DFT results

- wurtzite ZnO (space group P63mc), interstitial Mn: DD-RSH-CAM transition level above valence band (+3/+2) 0.73 eV, transition level below conduction band (+3/+2) 3.19 eV
- monoclinic CaGe4O9 (space group C2, monoclinic): r²SCAN field gradient Vzz (Ca) 4.41 ×10²¹ V/m², field gradient's asymmetry (Ca) 0.19, quadrupole coupling size (Ca) 4.35 MHz, highest NQR line (Ca) 0.930 MHz
- monoclinic NbTe4Br (space group C2/c, monoclinic): r2SCAN+rVV10 density 6.17 g/cm³, energy above competing phases 18 meV/atom, cohesive energy 3.49 eV/atom
- hexagonal SrCa5Mg3 (space group P6_3/mcm, hexagonal): r²SCAN formation energy -0.01 eV per atom